Simulation summary

Compound  Space group  Theory  Distance to the next valence band [eV]
CsPb2O4  R3m  DFT-r2SCAN  0.00
Rb2InGaBr6  Fm-3m  r2SCAN+rVV10  1.63
C12H12I3N2Sb  P-1  r2SCAN+rVV10  0.26
Cd5(BO3)3Cl  Cm  DFT-r2SCAN  0.05
orthorhombic barium chloride  -  r2SCAN+rVV10  0.00
Rb3Bi2Br3Cl6  P321  r2SCAN+rVV10  0.77
C18H13N5  P-1  r2SCAN+rVV10  0.00
Tl2MgHfO6  R3  DFT-r2SCAN  0.00
erniggliite (Tl2SnAs2S6)  -  r2SCAN+rVV10  0.00
Ba2HfSe4  P2_1/m  r2SCAN+rVV10  0.03
Pr3Au3Sb4  I-43d  r2SCAN+rVV10  0.00
C28H22N4  P-1  r2SCAN+rVV10  0.84
K4BiF  Cmcm  r2SCAN+rVV10  0.02
MgGeSe2  P-3m1  DFT-r2SCAN  1.26
Sr3Ta4O12F2  R-3m  DFT-r2SCAN  0.07
ZrTi2O6  P1  DFT-r2SCAN  0.03
K2NaAlSb2  Ibam  r2SCAN+rVV10  0.04
Cs2RbPbBr5  Immm  r2SCAN+rVV10  1.08
Li2HfBr6  P-31c  r2SCAN+rVV10  0.03
Sb2TeSe2  Pnma  r2SCAN+rVV10  0.02
Na2Ag2ThTe4  C2/m  r2SCAN+rVV10  0.43
Cs2ZnOs(CN)6  Fm-3m  DFT-r2SCAN  0.00
MgGa2Te4  I-42m  r2SCAN+rVV10  0.00
C3H9ClN2O2  P2_1  r2SCAN+rVV10  0.00